Computed values

r²SCAN predicts that CoTaB$_{3}$ (Cmcm, #63) has an electronic DOS at the Fermi energy of 0.24 per eV per atom. r²SCAN predicts that ReDy$_{2}$B$_{6}$ (Pbam, #55) has an electronic DOS at the Fermi energy of 0.18 per eV per atom.